| Crystal | Symmetry | Theory | Remark | Result |
|---|---|---|---|---|
| cubic silver sulfide (Ag2S) | Pn-3m, no. 224 | r2SCAN | doubtful | conventional cell volume (6 atoms) 156.2 Å³ |
| orthorhombic Ta2CSi | Pmc2_1, no. 26 | vdW-DF3-opt2 | - | conventional cell volume 111.4 Å³; number of formula units Z 2 |
| Mg2GaSbO6 | R3 | r2SCAN | - | conventional cell volume (hexagonal axes, Z = 3) 311.1 Å³; volume per atom 10.37 Å³ |
| rhombohedral In2NiCo2 | R3m, no. 160 | r2SCAN | - | conventional cell volume (hexagonal axes) 223.1 Å³; number of formula units Z 3 |
| hexagonal AgBaSb | P-6m2, no. 187 | r2SCAN | - | conventional cell volume 287.0 Å³; number of formula units Z 3 |
| monoclinic FeTlS2 | C2/m, no. 12 | PET-OMat-S (machine-learned potential) | not the ground state | conventional cell volume (16 atoms) 370.4 Å³; volume per atom 23.15 Å³ |
| monoclinic ordered Hf2.5Zr0.5N2 | Pm, no. 6 | r2SCAN | - | conventional cell volume 138.9 Å³; number of atoms in the cell 10 |
| Cu3Au-type SnNi3 | - | PBEsol | - | conventional cell volume 49.72 Å³; number of atoms in the cell 4 |